With DFT (r2SCAN), we obtain for tetragonal Hf<sub>3</sub>VRh<sub>2</sub> [P4/mmm] a first-neighbor distance r(Hf–Rh) of 2.80 Å and a first-neighbor distance r(Hf–V) of 2.86 Å.
Calculations on Sb4O5Br2 [P21/c] with r2SCAN+rVV10 yield a first-neighbor distance r(Sb–O) of 1.92 Å and a first-neighbor distance r(Sb–Br) of 2.96 Å.
Calculations on C12H10BrN3O2S [P-1] with r2SCAN+rVV10 yield a first-neighbor distance r(H–N) of 1.01 Å, a first-neighbor distance r(C–H) of 1.08 Å, a first-neighbor distance r(C–O) of 1.21 Å, a first-neighbor distance r(C–N) of 1.29 Å, a nearest-neighbour C–C distance of 1.37 Å and a first-neighbor distance r(C–S) of 1.69 Å.
Calculations on cubic TiCu<sub>2</sub>Zn [F-43m] with DFT (r2SCAN) yield a nearest-neighbour Cu–Cu distance of 2.57 Å, a first-neighbor distance r(Ti–Cu) of 2.57 Å and a first-neighbor distance r(Ti–Zn) of 2.57 Å.
Calculations on monoclinic La<sub>15</sub>Ni<sub>8</sub>O<sub>32</sub> [Cm] with r2SCAN+U yield a first-neighbor distance r(Ni–O) of 1.89 Å and a first-neighbor distance r(La–O) of 2.32 Å.
Calculations on BaNi3(P2O7)2 [P21/c] with r2SCAN+U yield a first-neighbor distance r(P–O) of 1.51 Å, a first-neighbor distance r(Ni–O) of 2.05 Å and a first-neighbor distance r(Ba–O) of 2.69 Å.
Calculations on rhombohedral FeTi<sub>2</sub>(PO<sub>4</sub>)<sub>3</sub> [R-3c] with r2SCAN+U yield a first-neighbor distance r(P–O) of 1.52 Å, a first-neighbor distance r(Ti–O) of 1.92 Å and a first-neighbor distance r(Fe–O) of 2.18 Å.
Calculations on triclinic Sm<sub>2</sub>Cu(SO<sub>4</sub>)<sub>2</sub>(TeO<sub>3</sub>)<sub>2</sub> [P-1] with r2SCAN+U yield a first-neighbor distance r(S–O) of 1.46 Å, a first-neighbor distance r(Te–O) of 1.89 Å, a first-neighbor distance r(Cu–O) of 1.95 Å and a first-neighbor distance r(Sm–O) of 2.34 Å.
Calculations on Na3LaPu2S6 [C2/m] with DFT (r2SCAN) yield a first-neighbor distance r(Pu–S) of 2.81 Å, a first-neighbor distance r(La–S) of 2.88 Å and a first-neighbor distance r(Na–S) of 2.92 Å.
With DFT (r2SCAN), we obtain for tetragonal KCa<sub>2</sub>Ta<sub>3</sub>O<sub>10</sub> [P4/mmm] a first-neighbor distance r(Ta–O) of 1.78 Å, a first-neighbor distance r(Ca–O) of 2.49 Å and a first-neighbor distance r(K–O) of 3.13 Å.
With DFT (r2SCAN), we obtain for monoclinic Na<sub>4</sub>PdGeO<sub>6</sub> [C2] a first-neighbor distance r(Ge–O) of 1.94 Å, a first-neighbor distance r(Pd–O) of 2.04 Å and a first-neighbor distance r(Na–O) of 2.24 Å.
Calculations on tetragonal ordered KLiSe<sub>0.5</sub>S<sub>0.5</sub> [P4mm] with DFT (r2SCAN) yield a first-neighbor distance r(Li–S) of 2.55 Å, a first-neighbor distance r(Li–Se) of 2.61 Å, a first-neighbor distance r(K–Li) of 3.21 Å and a first-neighbor distance r(K–Se) of 3.30 Å.